We ran r²SCAN on AgO₃Sb [C2/m, No. 12] and found that its unit cell volume (20 atoms) is 282.8 Å³.
We ran PET-OMat-S (machine-learned potential) on Cr2Ga [I4/mmm] and found that its conventional cell volume is 75.64 Å³ and its number of formula units Z is 2.
When Ag₃HgNb₆ [Amm2, No. 38] is calculated with HISS, the cell volume V (Z = 2) is 357.9 Å³.
When CaCu₂Ge₂Sc [P3̄m1, No. 164] is calculated with r²SCAN, the unit-cell volume is 109.1 Å³, the number of atoms in the cell is 6 and the volume per atom is 18.19 Å³.
When AgS₈Sc₅ [F4̄3m, No. 216] is calculated with HSE06, the cell volume V (Z = 4) is 1238 Å³.
We ran r²SCAN on AsGa₂Sb [Pmn2₁, No. 31] and found that its unit cell volume (8 atoms) is 205.5 Å³ and its volume per atom is 25.69 Å³.
We ran r2SCAN+D3(BJ) on S [P2₁/c, No. 14] and found that its unit cell volume is 681.3 Å³ and its number of atoms in the cell is 28.
We ran rev-vdW-DF2 on S₂Se₂Te₂Zr₃ [P3̄m1, No. 164] and found that its cell volume (Z = 1) is 232.8 Å³.